Calculated properties

Task: estimate the PBEsol+DMFT result for W₂CoAg intermetallic in #25 (at 4 GPa).
Answer: electronic heat capacity coefficient γ 9.924 mJ/(mol K²)

Q: What does PBEsol+DMFT give for Mo3WCo2Ni8Cu2 in I4/mmm?
A: The electronic heat capacity coefficient γ is 109.81 mJ/(mol K²).